Ge2 Sc2 Te5 in P-3m1; optB88-vdW; volume of the conventional unit cell 264.8 Å³; number of formula units Z 1; volume per atom 29.42 Å³